Simulation summary

- TaVO5 in I4mm: r2SCAN unit-cell volume 238.7 Å³, number of atoms in the cell 14
- WNbTe4 in P-6m2: rev-vdW-DF2 unit-cell volume 156.0 Å³, number of formula units Z 1
- MoGe in P213: r2SCAN unit-cell volume (Z = 4) 123.0 Å³
- orthorhombic BaTiO3: rigid-ion Morse (force field) (remark: doubtful) unit-cell volume (10 atoms) 128.3 Å³